## Li2MgSnSe4 (I-4), element: Li
r²SCAN results
average binding energy of interstitial Li: 1.20 eV
V_avg for Li intercalation: 1.20 V
relative volume change on filling with lithium: 17.6 %
moles of Li atoms taken up per mole of host formula units: 2
ΔE vs. competing phases (Li-filled host): 120 meV per atom